First-principles data

Crystal, Symmetry, Theory, Bulk modulus [GPa], experimental value
NaCl-type strontium selenide, -, GGA-PBE, 41, bulk modulus = 45 GPa
LuAg2, "I4/mmm, no. 139", PET-OMAD-S (machine-learned potential), 89, -